DFT results

compound & space group & theory & remark & magnetic moment [μB per formula unit] \\
\hline
SrMg$_{3}$Al$_{2}$Si$_{2}$O$_{10}$F$_{2}$ & C2 & HSE06 hybrid DFT & - & 0.00 \\
AlB2-type tungsten diboride & P6/mmm & DFT (PBE) & - & 0.00 \\
Ag$_{18}$Bi$_{5}$WSe$_{18}$ & P1 & r2SCAN meta-GGA & - & 0.00 \\
Na2Cu(SO4)2 & P-1 & r2SCAN+U+rVV10 & the magnetic order is undecided & 1.00 \\
Cd4Te2SeS & R3m & r2SCAN+rVV10 & - & 0.00 \\
thallium metaniobate & P2$_{1}$/c & r2SCAN+rVV10 & - & 0.00 \\
NaBa$_{2}$IO$_{6}$ & Fm-3m & r2SCAN+rVV10 & - & 0.00 \\
GaVCGe & P3m1 & revPBE & another spin order may be lower & 0.90 \\
SrPtRuO6 & P312 & r2SCAN meta-GGA & - & 2.00 \\
Zn$_{3}$BeSe$_{4}$ & P-43m & r2SCAN+rVV10 & - & 0.00 \\
TiSiAs & P4/nmm & rev-vdW-DF2 & - & 0.00 \\
MoReS3Se & P3m1 & PBE+D3(BJ) & - & 0.45 \\
TiCrRhAl & F-43m & r2SCAN meta-GGA & - & 2.01 \\
Ga$_{8}$Si & P4$_{2}$/n & r2SCAN meta-GGA & - & 0.00 \\
cubic caesium lead bromide & Pm-3m & r2SCAN+rVV10 & - & 0.00 \\
monoclinic bismuth manganese trioxide & C2/c & r2SCAN+U & - & 4.0 \\